Simulation summary

According to r²SCAN, LiCrTiO4 (P4_322, no. 95) has a volume of the conventional unit cell (28 atoms) of 285.3 Å³.
According to PET-OMat-S (machine-learned potential), Pt4Ni2Ge3 (Amm2, no. 38) has a volume of the conventional unit cell of 269.1 Å³, a number of formula units Z of 2 and a volume per atom of 14.95 Å³.
At the PBEsol level, Ta2WMoP4 (Amm2, no. 38) shows a conventional cell volume (16 atoms) of 236.9 Å³ and a volume per atom of 14.81 Å³.
At the r2SCAN+D4 level, 1T-PtSe2 (P-3m1, no. 164) shows a unit cell volume (3 atoms) of 64.68 Å³ and a volume per atom of 21.56 Å³.